Simulation summary

- In3GaB2As6 (P3m1): DFT-PBEsol elastic constant C44 29.24 GPa, Poisson's ratio (Hill average) 0.294, Vickers hardness (empirical estimate) 4.991 GPa, longitudinal speed of sound in a polycrystal 4.523 km/s, transverse speed of sound in a polycrystal 2.444 km/s, elastic Debye temperature 289.2 K